{"compound": "Mg4ScS5", "space_group": "I4/mmm, No. 139", "method": "r2SCAN", "real part ε1 of the complex permittivity for 633 nm light": 3.7, "dielectric loss factor ε″ at 633 nm wavelength": 1.1}
{"compound": "La2RuRh3Sb4", "space_group": "P-4m2, No. 115", "method": "r2SCAN", "real part ε1 of the complex permittivity for 633 nm light": -0.05, "dielectric loss factor ε″ at 633 nm wavelength": 17}
{"compound": "IrPt2Au", "space_group": "R-3m", "method": "r2SCAN", "real part ε1 of the complex permittivity for 633 nm light": -20, "dielectric loss factor ε″ at 633 nm wavelength": 26}
{"compound": "Mg3Pt2Al", "space_group": "Fd-3m, No. 227", "method": "r2SCAN", "real part ε1 of the complex permittivity for 633 nm light": -5.3, "dielectric loss factor ε″ at 633 nm wavelength": 20}
{"compound": "Ba3YbRu2O9", "space_group": "P63/mmc, No. 194", "method": "r2SCAN", "real part ε1 of the complex permittivity for 633 nm light": 4.9, "dielectric loss factor ε″ at 633 nm wavelength": 1.9}
{"compound": "HfCuAg", "space_group": "P4/nmm, No. 129", "method": "r2SCAN", "real part ε1 of the complex permittivity for 633 nm light": 4.8, "dielectric loss factor ε″ at 633 nm wavelength": 23}
{"compound": "Sr3Zn4In2", "space_group": "C2/m", "method": "r2SCAN", "real part ε1 of the complex permittivity for 633 nm light": -9.5, "dielectric loss factor ε″ at 633 nm wavelength": 13}
{"compound": "Rh2Zn", "space_group": "C2/m, No. 12", "method": "r2SCAN", "real part ε1 of the complex permittivity for 633 nm light": -11, "dielectric loss factor ε″ at 633 nm wavelength": 33}
{"compound": "Pd5BiAs", "space_group": "P4/mmm, No. 123", "method": "r2SCAN", "real part ε1 of the complex permittivity for 633 nm light": -3.9, "dielectric loss factor ε″ at 633 nm wavelength": 23}
{"compound": "KLi2Au2As2", "space_group": "R-3m, No. 166", "method": "r2SCAN", "real part ε1 of the complex permittivity for 633 nm light": 2.1, "dielectric loss factor ε″ at 633 nm wavelength": 7.8}
{"compound": "Ta2VMn", "space_group": "P4/mmm, No. 123", "method": "r2SCAN", "real part ε1 of the complex permittivity for 633 nm light": 3.9, "dielectric loss factor ε″ at 633 nm wavelength": 24}
{"compound": "Hf4Zn3Ga", "space_group": "Pmmm, No. 47", "method": "r2SCAN", "real part ε1 of the complex permittivity for 633 nm light": 0.21, "dielectric loss factor ε″ at 633 nm wavelength": 19}
{"compound": "Hf4Ru3Pd", "space_group": "Pmmm, No. 47", "method": "r2SCAN", "real part ε1 of the complex permittivity for 633 nm light": 2.4, "dielectric loss factor ε″ at 633 nm wavelength": 16}
{"compound": "YPtZn3", "space_group": "P21/m", "method": "r2SCAN", "real part ε1 of the complex permittivity for 633 nm light": -8.6, "dielectric loss factor ε″ at 633 nm wavelength": 23}
{"compound": "Y4HfAs5", "space_group": "I4/m, No. 87", "method": "r2SCAN", "real part ε1 of the complex permittivity for 633 nm light": 11, "dielectric loss factor ε″ at 633 nm wavelength": 9.0}
{"compound": "Ba2MgIn6", "space_group": "P-3m1", "method": "r2SCAN", "real part ε1 of the complex permittivity for 633 nm light": -6.6, "dielectric loss factor ε″ at 633 nm wavelength": 21}
{"compound": "SrLaBi", "space_group": "I4/mmm, No. 139", "method": "r2SCAN+rVV10", "real part ε1 of the complex permittivity for 633 nm light": 8.6, "dielectric loss factor ε″ at 633 nm wavelength": 8.5}
{"compound": "La5Pb3I", "space_group": "P63/mcm, No. 193", "method": "r2SCAN", "real part ε1 of the complex permittivity for 633 nm light": 8.1, "dielectric loss factor ε″ at 633 nm wavelength": 17}
{"compound": "MgCoNiAl", "space_group": "F-43m", "method": "r2SCAN", "real part ε1 of the complex permittivity for 633 nm light": -7.7, "dielectric loss factor ε″ at 633 nm wavelength": 18}
{"compound": "Ca2C2I", "space_group": "P-1", "method": "r2SCAN", "real part ε1 of the complex permittivity for 633 nm light": 2.4, "dielectric loss factor ε″ at 633 nm wavelength": 1.2}
{"compound": "CaNiGe", "space_group": "I41md", "method": "r2SCAN", "real part ε1 of the complex permittivity for 633 nm light": -5.3, "dielectric loss factor ε″ at 633 nm wavelength": 12}
{"compound": "Ba2GaAl2", "space_group": "C2/m, No. 12", "method": "r2SCAN", "real part ε1 of the complex permittivity for 633 nm light": 2.4, "dielectric loss factor ε″ at 633 nm wavelength": 13}
{"compound": "YRh2In5", "space_group": "Immm", "method": "r2SCAN", "real part ε1 of the complex permittivity for 633 nm light": -0.56, "dielectric loss factor ε″ at 633 nm wavelength": 22}
{"compound": "ScAgAl", "space_group": "P-6m2, No. 187", "method": "r2SCAN", "real part ε1 of the complex permittivity for 633 nm light": -6.2, "dielectric loss factor ε″ at 633 nm wavelength": 13}